{"compound": "Na2BiCrSe4", "space_group": "P2/m", "method": "r2SCAN meta-GGA", "average partial charge on sodium by Bader partitioning [e]": 0.86, "average partial charge on bismuth by Bader partitioning [e]": 1.18, "average partial charge on chromium by Bader partitioning [e]": 1.31, "average partial charge on selenium by Bader partitioning [e]": -1.05}
{"compound": "FeNi5Pt2", "space_group": "#139", "method": "r2SCAN meta-GGA", "Fe-3d N(E_F) per eV per Fe atom": 0.20, "Ni-3d N(E_F) per eV per Ni atom": 0.82, "Pt-5d N(E_F) per eV per Pt atom": 0.67}
{"compound": "FrKN4", "space_group": "I41/amd", "method": "HSE06 hybrid DFT", "max abs(m) in N atomic spheres [μB]": 0.15}
{"compound": "Tl4Nd3BiS8", "space_group": "R-3m", "method": "r2SCAN+rVV10", "remark": "4f levels left out", "energy above the convex hull [meV per atom]": 2, "ρ [g/cc]": 6.49, "SOC-corrected formation energy [eV/atom]": -1.333}
{"compound": "LaMgPdGe2", "space_group": "#119", "method": "r2SCAN meta-GGA", "size of the Mg NMR quadrupolar coupling C_Q [MHz]": 2.21, "Mg NQR frequency ν_NQR (highest line) [MHz]": 0.664, "electric field gradient V_zz at Pd [×10²¹ V/m²]": -1.88, "quadrupole asymmetry parameter for palladium": 0.00, "size of the Pd NMR quadrupolar coupling C_Q [MHz]": 30.0, "Pd NQR frequency ν_NQR (highest line) [MHz]": 8.99}
{"compound": "Mo3S3Br", "space_group": "R-3", "system": "neutral Br vacancy, 28-atom cell, from the pure elements", "method": "MS0", "remark": "doubtful: it includes the strain energy of another functional's geometry", "E_f [eV]": 2.90}
{"compound": "SrCa2RhO6", "space_group": "#14", "method": "r2SCAN meta-GGA", "average spin moment per Rh atom including induced moments [μB]": 3}
{"compound": "Al5As3Sb2", "space_group": "#160", "method": "HSE06 hybrid DFT", "formation energy per atom [eV/atom]": -0.45}
{"compound": "Ba2Sb", "space_group": "#139", "system": "(001)-oriented surface, Ba termination above Sb", "method": "r2SCAN+rVV10", "work function Φ [eV]": 1.64}
{"compound": "2H-YCuO2", "space_group": "P63/mmc", "method": "r2SCAN+rVV10", "bulk modulus B_0 [GPa]": 131}
{"compound": "U2RuPt3Si4", "space_group": "#115", "method": "r2SCAN meta-GGA", "electric field gradient V_zz at Ru [×10²¹ V/m²]": -10.7, "quadrupole asymmetry parameter for ruthenium": 0.00, "size of the Ru NMR quadrupolar coupling C_Q [MHz]": 119, "Ru NQR frequency ν_NQR (highest line) [MHz]": 35.7}
{"compound": "glassy Ge38Si27Te35", "method": "r2SCAN+rVV10", "remark": "a learned potential made the glass; this method failed its lab check; its conductivities tend to be low", "k_AF (T = 600 K) [W m-1 K-1]": 0.178}
{"compound": "MnV2Te4", "space_group": "C2/m", "method": "r2SCAN meta-GGA", "Mn-3d N(E_F) per eV per Mn atom": 0.037, "V-3d N(E_F) per eV per V atom": 0.60, "Te-5s N(E_F) per eV per Te atom": 0.008, "Te-5p N(E_F) per eV per Te atom": 0.14}
{"compound": "ZnIn2Te2S2", "space_group": "#1", "system": "holes in the valence band", "method": "r2SCAN+SOC", "Seebeck coefficient α for a doping density of 1e+18/cm³ at 300 K [uV/K]": 455, "Seebeck coefficient α for a doping density of 1e+19/cm³ at 300 K [uV/K]": 263, "Seebeck coefficient α for a doping density of 1e+20/cm³ at 300 K [uV/K]": 110, "Seebeck coefficient α for a doping density of 1e+21/cm³ at 300 K [uV/K]": 37}
{"compound": "Ba2InAlTe5", "space_group": "Cmc21", "method": "r2SCAN+rVV10", "electric field gradient V_zz at In [×10²¹ V/m²]": 3.39, "quadrupole asymmetry parameter for indium": 0.57, "size of the In NMR quadrupolar coupling C_Q [MHz]": 63.4, "In NQR frequency ν_NQR (highest line) [MHz]": 10.3, "electric field gradient V_zz at Al [×10²¹ V/m²]": 0.72, "quadrupole asymmetry parameter for aluminum": 0.97}
{"compound": "pyrite-type SnN2", "method": "r2SCAN meta-GGA", "formation energy per atom [eV/atom]": 0.35}
{"compound": "Nb3Mo3SnSi", "space_group": "#146", "method": "r2SCAN meta-GGA", "Sn 5p electron count per atom (filled states)": 2.8, "mean energy of the filled tin 5p states measured from the Fermi level [eV]": -3.73, "Si 3p electron count per atom (filled states)": 2.8, "mean energy of the filled silicon 3p states measured from the Fermi level [eV]": -3.65}
{"compound": "potassium nitrate", "space_group": "#160", "method": "r2SCAN meta-GGA", "formation energy per atom [eV/atom]": -1.05, "lab value": "KNO3 (Pnma): formation enthalpy = -495 kJ/mol (298 K)"}
{"compound": "NaCuTiO3", "space_group": "#62", "method": "r2SCAN meta-GGA", "energy above the convex hull [meV per atom]": 47, "E_coh [eV/atom]": 5.30, "ρ [g/cc]": 4.11}
{"compound": "Zr4CuAg", "space_group": "#123", "method": "r2SCAN meta-GGA", "ω_p [eV]": 3.16, "rms band velocity at the Fermi level [×10⁵ m/s]": 3.70, "resistivity–mean free path product (ρλ) [×10⁻¹⁶ Ω m²]": 19.9, "minimum plasma frequency [eV]": 2.79, "highest plasma frequency ω_p in any direction [eV]": 3.33, "ρλ product along the best axis [×10⁻¹⁶ Ω m²]": 17.1}
{"compound": "Ba2CaF6", "space_group": "Immm", "method": "r2SCAN meta-GGA", "CBM effective mass [mₑ]": 0.54}
{"compound": "Y3InSe6", "space_group": "#146", "method": "strained cells' stresses (r2SCAN)", "AMSET input longitudinal modulus [GPa]": 92}
{"compound": "In2Sb", "space_group": "#12", "method": "DFT (PBEsol)", "average Sb-site bond length (12 nearest neighbors) [Å]": 3.374}
{"compound": "SrPdIn", "space_group": "#189", "system": "(10-10)-oriented surface, film thickness 19.6 Å", "method": "r2SCAN meta-GGA", "computed energy band gap [eV]": 0.00}
{"compound": "GeSiC", "space_group": "#119", "system": "(001)-plane biaxial strain: +1.5%", "method": "OFR2", "computed energy band gap [eV]": 0.00}
{"compound": "RbGe3As3", "space_group": "#62", "method": "r2SCAN+rVV10", "average partial charge on rubidium by Bader partitioning [e]": 0.78, "average partial charge on germanium by Bader partitioning [e]": 0.31, "average partial charge on arsenic by Bader partitioning [e]": -0.56}
{"compound": "Y2Cu2Sb", "space_group": "#127", "method": "r2SCAN meta-GGA", "average partial charge on yttrium by Bader partitioning [e]": 1.60, "average partial charge on copper by Bader partitioning [e]": -1.03, "average partial charge on antimony by Bader partitioning [e]": -1.13}
{"compound": "Sc4Mo2Ga3C3", "space_group": "#15", "method": "r2SCAN meta-GGA", "stiffness coefficient c46 [GPa]": -2.7}
{"compound": "Ba2Fe2Si2C", "space_group": "#12", "method": "r2SCAN meta-GGA", "electric field gradient V_zz at Ba [×10²¹ V/m²]": 3.40, "quadrupole asymmetry parameter for barium": 0.63, "size of the Ba NMR quadrupolar coupling C_Q [MHz]": 19.4, "Ba NQR frequency ν_NQR (highest line) [MHz]": 10.3, "electric field gradient V_zz at Fe [×10²¹ V/m²]": -4.15, "quadrupole asymmetry parameter for iron": 0.22}
{"compound": "SrLa2YRu", "space_group": "#123", "method": "r2SCAN meta-GGA", "unscreened Drude plasma energy [eV]": 2.86, "minimum unscreened plasma energy over polarizations [eV]": 2.56, "lowest plasmon frequency [eV]": 10.05, "solar absorptance α_s (opaque) [%]": 43, "T_lum (film thickness 10 nm) [%]": 28, "spectral extent of optical hyperbolicity [eV]": 0.00}
{"compound": "SeS2", "space_group": "C2", "method": "r2SCAN+rVV10", "remark": "without LO-TO splitting", "highest Γ-point phonon frequency [cm⁻¹]": 438}
{"compound": "Na3ErSb2Te6", "space_group": "#12", "method": "r2SCAN+rVV10 shifted to the HSE06 gap", "refractive index at 589 nm normal to the ab plane": 3.81, "refractive index for 589 nm light polarised parallel to the b-axis": 6.88, "index of refraction along a at a wavelength of 589 nm": 7.08}